Computed values

| formula | symmetry | case | method | remark | result |
|---|---|---|---|---|---|
| La2PtO4 | Cmce | electrons | r2SCAN with spin–orbit coupling | The undoped crystal's own electrons and holes change the coefficient by 10 μV/K or more up to 10¹⁸ per cm³ at 600 K and up to 10¹⁹ at 900 K, and the second set's often at heavier doping and lower temperature too. Those values hang on the gap, and on giving electrons and holes the same relaxation time. r2SCAN usually makes a gap too narrow. HSE06 gives these bands a gap of 1.76 eV | highest power factor over relaxation time (300 K) 13 ×10¹⁰ W/(m K² s); highest power factor over relaxation time (600 K) 25 ×10¹⁰ W/(m K² s); highest power factor over relaxation time (900 K) 37 ×10¹⁰ W/(m K² s) |
| Sr2GaSiP | P21/m | Si vacancy | DFT-HSE06 | further charges may be stable | transition level above valence band (+2/+1) 0.39 eV; transition level below conduction band (+2/+1) 0.05 eV; transition level above valence band (+1/0) 0.43 eV; transition level below conduction band (+1/0) 0.01 eV |